Computed values

Ca2Bi in I4/mmm, (101) surface, ending in Ca over Ca and Bi and, on the other side, ending in Ca over Bi; r2SCAN+rVV10; mean surface energy γ: 0.74 J/m2; mean tensile surface stress τ (in-plane average): 0.2 N/m
(1 0 0) In4Sr4Ba5 surface in I4/m, BaSrIn termination above Ba and, on the other side, Ba termination above BaSrIn; r²SCAN; mean surface energy γ: 0.42 J/m2; mean tensile surface stress τ (in-plane average): 0.3 N/m
(1 1 0) VTi7N8 surface in Fm-3m, Ti4N4 termination above Ti3VN4 and, on the other side, Ti3VN4 termination above Ti4N4; r²SCAN; mean surface energy γ: 2.94 J/m2; mean tensile surface stress τ (in-plane average): 1.3 N/m
YCo5 in P6/mmm, (10-11) surface, ending in half a plane of Co over Co and Co and, on the other side, ending in half a plane of Co over YCo2; r²SCAN; mean surface energy γ: 2.14 J/m2; mean tensile surface stress τ (in-plane average): 1.6 N/m
(0001) Sn3Zr5 surface in P6_3/mcm, Zr3Sn3 termination above 2 Zr and, on the other side, 2 Zr termination above Zr3Sn3; r²SCAN; mean surface energy γ: 1.61 J/m2; mean tensile surface stress τ (in-plane average): 1.6 N/m
(10-11) SnGa5SrBa4 surface in P-6m2, Ba (out of BaGa) termination above Sr (out of BaSr) and Ga3Sn and, on the other side, Ba (out of BaSr) termination above Ga (out of BaGa) and BaGa; r²SCAN; mean surface energy γ: 0.69 J/m2; mean tensile surface stress τ (in-plane average): 0.8 N/m
(0001) Fe6ScGe6 surface in P6/mmm, 2 Ge termination above Ge and, on the other side, Ge termination above 3 Fe; r²SCAN; mean surface energy γ: 1.38 J/m2; mean tensile surface stress τ (in-plane average): 2.6 N/m
(1 0 1) Rh2TbB2C surface in I4/mmm, Rh termination above B and, on the other side, Tb termination above Rh; r²SCAN; mean surface energy γ: 2.20 J/m2; mean tensile surface stress τ (in-plane average): 2.0 N/m
(2 0 -1) Mn2Sc2GeSiC surface in Cm, Si termination above Mn and, on the other side, Ge termination above Mn; r²SCAN; mean surface energy γ: 1.62 J/m2; mean tensile surface stress τ (in-plane average): 0.8 N/m
(1 1 0) Hg2MgS3 surface in Cmc2_1, MgHgS2 termination above MgHgS2 and, on the other side, HgS termination above HgS; r2SCAN+rVV10; mean surface energy γ: 0.41 J/m2; mean tensile surface stress τ (in-plane average): 0.1 N/m